First-principles data

GGA-PBE predicts that SiB2O5 (Fdd2, #43) (no spin) has a ΔHf of -2.50 eV atom⁻¹.
PET-OMat-S (machine-learned potential) predicts that zincblende ZnS has an average lattice thermal conductivity at 300 K of 33.24 W/m·K and an isotropic average of the lattice thermal conductivity tensor at 300 K in the absence of isotopic disorder of 37.20 W/m·K. When ZnS (F-43m) is measured, the thermal conductivity is 27.2 W/(m K) (298 K, multispectral-grade CVD).
r²SCAN+SOC predicts that the (110) facet of VTaC2 (P4/mmm, #123) (8.6 Å film) has a mean density of states in a window of roughly ±0.2 eV centred on EF of 0.543 states/eV per atom.
HSE06+D3 predicts that ZrSe2S (P21/m, #11) has a V/N of 21.3 A^3/atom.
GGA-PBEsol gives NaGe3 (Pm-3m, #221) a lowest zone-center optical phonon frequency (negative if imaginary) of -63.87 1/cm.
r²SCAN+rVV10 with independent particles and G0W0's gap, where absorption reaches 1 per μm predicts that Mg3SnBr6Cl2 (P-3m1, #164) (remark: by direct transitions alone, 0.46 eV above the indirect gap) has an absorption onset (α = 1 μm⁻¹) of 5.17 eV.
r2SCAN meta-GGA gives TlCuZrS3 (Cmcm, #63) a calculated density of 5.81 g cm⁻³, an E_hull (compound itself excluded from the hull) of -29 meV/atom and a cohesive energy of 4.60 eV atom⁻¹.
r2SCAN meta-GGA gives KAuO2 (Cmcm) an optical dielectric constant calculated with r2SCAN of 3.48.